Computed values

Rb2NiO2 (I4/mmm); r²SCAN; maximum atomic magnetic moment μ_max 1.28 μB; saturation magnetisation μ_0M_s 0.00 T; energy advantage of parallel spin alignment over the best alternative arrangement -5 meV per magnetic atom
InTaO₃ (C2/m, #12); r2SCAN shifted to the HSE06 gap; calculated absorption edge offset above Eg 0.21 eV; direct absorption edge (α = 10 μm⁻¹) 3.06 eV; 589 nm absorption coefficient due to k-conserving transitions 0.00 per μm; η_max of an ideal 0.5 μm thick solar cell (direct transitions only) 9.6 %
Ag₈Ga₂Al (C2/m, #12); r²SCAN; interband ε2 at 3 eV 7.5; interband ε2 at 5 eV 3.7
Ti₂PtN (Cmcm, #63); r²SCAN; N(EF) with SOC 0.43 per eV per atom; binding energy per atom relative to free atoms (SOC included) 6.26 eV atom⁻¹
NiSi₅P₄ (P2₁, #4); r²SCAN; net magnetization 0.0 μ_B/atom
Gd7CoI12 (P1); r2SCAN+rVV10 shifted to the HSE06 gap; zero-frequency electronic refractive index 2.84; optical permittivity ε_opt 8.04; optical constant n at 589 nm 2.45; birefringence in the long-wavelength limit 0.276; birefringence at 589 nm 0.120; direct absorption edge (α = 1 μm⁻¹) 0.51 eV
Mg₂CdZnSe₄ (I4̄2m, #121), Li incorporated on the Cd sublattice, in the growth that favours it most; r2SCAN+rVV10 with HSE06 band edges (remark: further charges may be stable); defect formation energy ΔHD,q (q = +1, EF = EV) 1.45 eV; defect formation energy ΔHD,q (q = 0, EF = EV) 1.05 eV; defect formation energy ΔHD,q (q = -1, EF = EV) 1.67 eV
ScWN₃ (P2₁/m, #11), free holes; HSE06+SOC; peak thermoelectric power factor per relaxation time at 300 K 14 ×10¹⁰ W/(m K² s); peak thermoelectric power factor per relaxation time at 600 K 31 ×10¹⁰ W/(m K² s); peak thermoelectric power factor per relaxation time at 900 K 46 ×10¹⁰ W/(m K² s)
HfZrSiGeSe₈ (I4̄, #82), 1 + 1 superlattice; PET-OMAD-S (machine-learned potential); Hill shear modulus 25.08 GPa; VRH Young's modulus 68.35 GPa; elastic tensor component C11 141.3 GPa; elastic tensor component C12 61.77 GPa; elastic tensor component C13 54.86 GPa; elastic tensor component C33 123.5 GPa
MgSbO2F (P21/m), -1% uniaxial strain along [001]; r2SCANh; calculated Eg (direct) 4.921 eV
Na₄MgU₃N₈ (R3̄m, #166); r2SCAN+SOC; valence-band spin splitting 0.00 meV; spin-splitting parameter α of the valence band 0.00 eV Å; spin splitting ΔCB 0.00 meV; conduction band spin splitting parameter αc 0.00 eV Å
scheelite-type SrMoO4 (I41/a), N on O's site; r2SCAN with HSE06 band edges (remark: further charges may be stable); charge-state transition level (-/0) referenced to the VBM 2.45 eV; charge-state transition level (-/0) under the CBM 2.79 eV